First-principles data

r²SCAN predicts that Zr6In4C3H2 [#160] has a magnetization M of 0.00 μ_B/atom.
r²SCAN predicts that AuNi4Yb [#216] (remark: 4f moments left out) has a magnetization M of 0.35 μ_B/atom.
HSE06 gives Hf3SiO8 [#215] a magnetization M of 0.00 μ_B/atom.
HSE06+D3 predicts that BeTe [F-43m] has a magnetization M of 0.00 μ_B/atom.
r²SCAN predicts that Cu2Ni15Sc2 [#166] has a magnetization M of 0.36 μ_B/atom.
r2SCAN+rVV10 predicts that MAB phase AlMo2B2 [#65] has a magnetization M of 0.00 μ_B/atom.
PBEsol gives ZrCrCN [#160] (remark: not the ground state) a magnetization M of 0.53 μ_B/atom.
r2SCAN+U+rVV10 predicts that Cu6Si8CO22F4 [#2] (remark: the magnetic order is undecided) has a magnetization M of 0.15 μ_B/atom.
HSE06 predicts that Na2Sb4O11 [#167] has a magnetization M of 0.00 μ_B/atom.
optB88-vdW gives MnF3 [Pm-3m] a magnetization M of 1.00 μ_B/atom.
r²SCAN gives LaCuSe2 [P3m1] a magnetization M of 0.00 μ_B/atom.
r2SCANh gives TiBa4N4 [#2] a magnetization M of 0.00 μ_B/atom.